DFT results

With DFT-r2SCAN, we obtain for Ba2Ga3Pt in Fmmm, no. 69 an imaginary part of the interband dielectric function at 0.5 eV of 63, an imaginary part of the interband dielectric function at 0.75 eV of 29, an imaginary part of the interband dielectric function at 1 eV of 23, an imaginary part of the interband dielectric function at 1.25 eV of 23, an imaginary part of the interband dielectric function at 1.5 eV of 21 and an imaginary part of the interband dielectric function at 2 eV of 9.5.